First-principles data

calciotantite (CaTa4O11) / DFT (r2SCAN) / specific heat at 300 K 0.321 J/(g K)
ZrGeO4 (I41/a) / DFT (r2SCAN) / specific heat at 300 K 0.474 J/(g K)
γ-Y2Si2O7 / DFT (r2SCAN) / specific heat at 300 K 0.545 J/(g K)
Ag4(SO4)Te (P213) / DFT (r2SCAN) / specific heat at 300 K 0.312 J/(g K)
Gd5Ru2O12 (gadolinium ruthenium oxide) (C2/m) / DFT (r2SCAN) / specific heat at 300 K 0.323 J/(g K)